Calculated properties

1. tetragonal Ca₂MgSn₈ (space group No. 123): r²SCAN EFG V_zz (Ca) 0.40 ×10²¹ V/m², calcium electric field gradient (EFG) asymmetry parameter 0.00, magnitude of the Ca quadrupole coupling constant 0.397 MHz, highest NQR transition frequency for Ca 0.085 MHz, EFG V_zz (Mg) -0.18 ×10²¹ V/m², magnesium electric field gradient (EFG) asymmetry parameter 0.00
2. Ag3Mn2Cl8 (space group C2/m): r²SCAN+U+rVV10 EFG V_zz (Mn) -1.21 ×10²¹ V/m², manganese electric field gradient (EFG) asymmetry parameter 0.71, magnitude of the Mn quadrupole coupling constant 9.64 MHz, highest NQR transition frequency for Mn 2.68 MHz